DFT results

[r²SCAN] CaGd2O4 (Pnma), T = 300 K: lattice thermal conductivity within one 100 nm grain (a) = 1.6 W/(m K), lattice thermal conductivity within one 100 nm grain (b) = 3.4 W/(m K), lattice thermal conductivity within one 100 nm grain (c) = 1.4 W/(m K)
[r²SCAN+U] TbCrTeO6 (P-31c), T = 300 K: lattice thermal conductivity within one 100 nm grain (a) = 7.5 W/(m K), lattice thermal conductivity within one 100 nm grain (b) = 7.5 W/(m K), lattice thermal conductivity within one 100 nm grain (c) = 6.0 W/(m K)